Calculated properties

r²SCAN+rVV10 gives amorphous antimony-selenium (41 at.% Sb and 59 at.% Se) (remark: a learned potential made the glass; this method failed its lab check; its conductivities tend to be low) a Allen-Feldman thermal conductivity at 300 K of 0.188 W/(m K) and a thermal diffusivity at 300 K of 0.144 mm²/s.
HSE06 hybrid DFT gives tetragonal BiAlTeCl₄ (I-4) a calculated least direct gap of 2.86 eV, a calculated band gap with spin-orbit coupling of 1.40 eV and a calculated least direct gap with spin-orbit coupling of 1.44 eV.
rVV10 gives monoclinic ScSbSe₃ (P2₁/m) a lowest optical phonon at the zone centre (negative if imaginary) of 48.67 cm⁻¹.
r2SCAN meta-GGA gives Zr2MnFe (Fm-3m) a site moments (Zr) of -0.59 μB, a site moments (Mn) of 3.55 μB and a site moments (Fe) of 2.39 μB.